Computed values

Compound & Symmetry & System & Functional & Remark & Result \\
\hline
HgSbP & P3m1, #156 & Bi_Sb center, 1 in 9 & LDA & doubtful: it includes the strain energy of another functional's geometry & substitutional energy 0.13 eV \\
Na3Cu3As2 & R-3m & - & HSE06 & - & calculated smallest valence-to-conduction band separation at the same k-point 1.21 eV; calculated electronic band gap Eg with SOC included 0.88 eV \\